Within r²SCAN, W2Mn3Fe [P63/mmc] is found to have a zz component of the Fe electric-field-gradient tensor in its principal axis system of -2.14 ×10²¹ V/m² and an asymmetry parameter of the electric field gradient at Fe of 0.96.
ScInAl2 [P4/mmm] was studied in r²SCAN, where its bare plasma frequency ωpl equals 5.78 eV, its √⟨v_F²⟩ equals 8.62 ×10⁵ m/s, its bulk resistivity × electron mean free path equals 14.0 ×10⁻¹⁶ Ω m², its lowest plasma frequency ωp equals 5.58 eV, its maximum Drude plasma frequency equals 6.18 eV and its ρ0λ along the best axis equals 12.0 ×10⁻¹⁶ Ω m².
RhPd₁₄Cu [No. 38] was studied in r²SCAN, where its g(EF) equals 1.10 per eV per atom.
Within r²SCAN, Sc5In6 [Immm] is found to have a 11 component of the elastic stiffness tensor in Voigt notation of 120 GPa, a 12 component of the elastic stiffness tensor in Voigt notation of 59.5 GPa, a 13 component of the elastic stiffness tensor in Voigt notation of 14.9 GPa, a 22 component of the elastic stiffness tensor in Voigt notation of 90.9 GPa, a 23 component of the elastic stiffness tensor in Voigt notation of 58.4 GPa and a 33 component of the elastic stiffness tensor in Voigt notation of 101 GPa.
Within PET-OMat-S (machine-learned potential), Ba₂MgAu (112̄0) [No. 160] (film thickness 19.0 Å) is found to have a surface energy σ of 0.32 J/m2.
Within r²SCAN, Bi₃TaO₇ [No. 20] is found to have a largest electronic linear electro-optic coefficient r^el of 0.13 pm/V.
Y₅Au [No. 12] was studied in r²SCAN (remark: metallic, and in good metals electrons carry most of the heat), where its ratio of bulk modulus to shear modulus equals 1.62, its longitudinal speed of sound equals 3.77 km s⁻¹, its transverse acoustic velocity equals 2.19 km s⁻¹, its average sound speed v_avg equals 2.43 km s⁻¹, its θ_Debye equals 233 K and its κ_min equals 0.47 W m⁻¹ K⁻¹.
Within r²SCAN, MgCuSi [No. 44] is found to have a Cu 3d orbital occupancy per atom of 9.8, a centroid of the occupied Cu 3d PDOS (EF = 0) of -3.98 eV, a Si 3p orbital occupancy per atom of 3.7 and a centroid of the occupied Si 3p PDOS (EF = 0) of -3.89 eV.
Within r²SCAN, SrAu6Zn6 [Immm] is found to have a N_4d(EF) of Sr in states/(eV·Sr atom) of 0.47, a N_5d(EF) of Au in states/(eV·Au atom) of 0.054 and a N_3d(EF) of Zn in states/(eV·Zn atom) of 0.007.
Within r2SCAN+rVV10, C₁₂H₁₆Cl₄N₂Pd [No. 12] is found to have a N–H nearest-neighbor distance of 1.03 Å, a H–C nearest-neighbor distance of 1.08 Å, a shortest C–C distance of 1.37 Å and a Pd–Cl nearest-neighbor distance of 2.32 Å.
LaPdPt₂Ga₂ [No. 65] was studied in r²SCAN, where its N_5d(EF) of La in states/(eV·La atom) equals 0.62, its N_4f(EF) of La in states/(eV·La atom) equals 0.074, its N_4d(EF) of Pd in states/(eV·Pd atom) equals 0.21, its N_5d(EF) of Pt in states/(eV·Pt atom) equals 0.19, its N_4s(EF) of Ga in states/(eV·Ga atom) equals 0.039 and its N_4p(EF) of Ga in states/(eV·Ga atom) equals 0.25.
Within r²SCAN, Sr₃Au₄In₄ [No. 71] is found to have an energy width ΔE of the hyperbolic window of 0.00 eV and an interband ε2 averaged over 800–2500 nm of 39.